Simulation summary

We ran r2SCAN with HSE06 band edges on antisite N on the W sublattice (N$_{\mathrm{W}}$) in Sr$_3$WN$_4$ (space group Pmn2$_1$, #31) (in the growth that favours it most) and found that its formation energy at the VBM for charge state +2 is 2.31 eV, its formation energy at the VBM for charge state +1 is 3.83 eV and its formation energy at the VBM for charge state -1 is 7.55 eV.
When a H-on-O substitution (H$_{\mathrm{O}}$) in rutile titanium dioxide (space group P4$_2$/mnm, #136) (in the growth that favours it most) is calculated with r2SCAN with HSE06 band edges (remark: further charges may be stable), the formation energy at the VBM for charge state +1 is -1.50 eV and the formation energy at the VBM for charge state 0 is 1.70 eV.